We ran AM05 on Sr2H2O2ClBr [P3m1, no. 156] and found that its cell volume V (Z = 1) is 153.7 Å³. We ran r²SCAN on Mg5Pt4Cu [P4/mmm] and found that its cell volume V (10 atoms) is 153.8 Å³ and its volume per atom is 15.38 Å³. We ran LDA on HfMoC [R3m] and found that its cell volume V (hexagonal axes, 9 atoms) is 122.3 Å³. We ran HISS+SOC on PdSiTe [F-43m, no. 216] and found that its cell volume V is 252.1 Å³ and its number of formula units Z is 4.